First-principles data

According to PET-OMat-S (machine-learned potential), Ni₂Nb in Immm, no. 71 has a lowest q = 0 optical phonon frequency ν_opt (minus sign if imaginary) of 172.7 1/cm. According to Stillinger-Weber (force field), ZnCd2Se3 in P3m1 (-3% uniaxial strain along [0001], other dimensions held) has a lowest q = 0 optical phonon frequency ν_opt (minus sign if imaginary) of 35.82 1/cm. According to PET-MAD-S 1.6 (machine-learned potential), TlCaSbBr₂F₄ in C2, no. 5 has a lowest q = 0 optical phonon frequency ν_opt (minus sign if imaginary) of -70.96 1/cm. At the PET-OMAD-S (machine-learned potential) level, CuSrSeF in P4/nmm, no. 129 (+1% uniaxial strain along [110]) shows a lowest q = 0 optical phonon frequency ν_opt (minus sign if imaginary) of 46.84 1/cm.